## cubic zirconium disulfide (ZrS2) (Fd-3m)
DFT-PBEsol results
volume of the conventional unit cell: 1091 Å³
number of atoms in the cell: 48

## TiPtSe3Te (Cm)
rev-vdW-DF2 results
volume of the conventional unit cell (12 atoms): 274.2 Å³

## monoclinic HfSi2Ge3 (Cm)
PET-OMAD-S (machine-learned potential) results
volume of the conventional unit cell: 477.3 Å³
number of atoms in the cell: 24

## monoclinic V2OF8 (P2/c)
DFT-HSE06 results
volume of the conventional unit cell: 782.8 Å³
number of formula units Z: 4
volume per atom: 17.79 Å³

## MgCd3SeTe3 (Amm2)
WC results
volume of the conventional unit cell (16 atoms): 522.6 Å³

## rhombohedral bismuth
PBE+D3 results
volume of the conventional unit cell (hexagonal axes, 6 atoms): 214.9 Å³

## HfZrS4 (P21/c)
DFT-PBEsol results
volume of the conventional unit cell: 260.1 Å³
number of formula units Z: 2

## trigonal In3Al3Sb2As4 (P3m1)
optB88-vdW results
volume of the conventional unit cell (12 atoms): 341.7 Å³
volume per atom: 28.48 Å³

## rhombohedral InGaScAlO6 (R3)
DFT-PBE results
volume of the conventional unit cell (hexagonal axes, 30 atoms): 328.6 Å³

## hexagonal neodymium gold zinc silicide Nd2AuZnSi2 (P-6m2)
DFT-HSE06 results
volume of the conventional unit cell: 138.6 Å³
number of atoms in the cell: 6

## monoclinic Si5Ge6C (Pm)
DFT-r2SCAN results
volume of the conventional unit cell: 235.7 Å³
number of formula units Z: 1

## cubic BaSrMgMoO6 (F-43m)
r2SCAN+D3(BJ) results
volume of the conventional unit cell (Z = 4): 506.9 Å³